## monoclinic WSSe (Pm)
GLLB-SC results
hole mass (harmonic mean over directions): 0.817 m_e

## monoclinic Sr2Hf3O8 (C2/m)
PBEsol results
hole mass (harmonic mean over directions): 2.548 m_e
shear modulus (Hill average): 50.15 GPa
Young's modulus (Hill average): 131.7 GPa
highest zone-centre vibration of the computed cell: 649.2 cm⁻¹
Poisson's ratio (Hill average): 0.313
longitudinal speed of sound in a polycrystal: 5.065 km/s